Pb2ZrTiO6 in P4mm by DFT (r2SCAN) → density ρ at T = 300 K 7.79 g cm⁻³, static bulk modulus 95 GPa, incompressibility at 0 K 95 GPa, incompressibility at 300 K 98 GPa, constant-pressure heat capacity at 300 K 205 J/(mol K), specific heat (300 K) 0.316 kJ/(kg K); vs measured: PbZr0.5Ti0.5O3 (alloy): bulk modulus 76 GPa (ceramic, sample possibly porous)
4H-Ag in P63/mmc by DFT (r2SCAN) → density ρ at T = 300 K 10.15 g cm⁻³, static bulk modulus 103 GPa, incompressibility at 0 K 100 GPa, incompressibility at 300 K 93 GPa, constant-pressure heat capacity at 300 K 25.7 J/(mol K), specific heat (300 K) 0.239 kJ/(kg K); vs measured: Ag (Fm-3m): heat capacity 25.5 J/(mol K) (293 K); Ag (cubic close-packed, Fm-3m): density 10.5 g/cm³; Ag (fcc, Fm-3m): bulk modulus 101 GPa (298 K)
SrAu₃In₃ in Pmmn by DFT (r2SCAN) → density ρ at T = 300 K 10.17 g cm⁻³, static bulk modulus 72 GPa, incompressibility at 0 K 71 GPa, incompressibility at 300 K 66 GPa, constant-pressure heat capacity at 300 K 179.2 J/(mol K), specific heat (300 K) 0.175 kJ/(kg K)
tetragonal spinel Cu₂GeO₄ by DFT (r2SCAN) → density ρ at T = 300 K 5.73 g cm⁻³, static bulk modulus 70 GPa, incompressibility at 0 K 68 GPa, incompressibility at 300 K 63 GPa, constant-pressure heat capacity at 300 K 133.0 J/(mol K), specific heat (300 K) 0.504 kJ/(kg K)
Ca₂Cu₃O₅ in Cmmm by DFT (r2SCAN) → density ρ at T = 300 K 4.88 g cm⁻³, static bulk modulus 112 GPa, incompressibility at 0 K 108 GPa, incompressibility at 300 K 105 GPa, constant-pressure heat capacity at 300 K 211 J/(mol K), specific heat (300 K) 0.601 kJ/(kg K)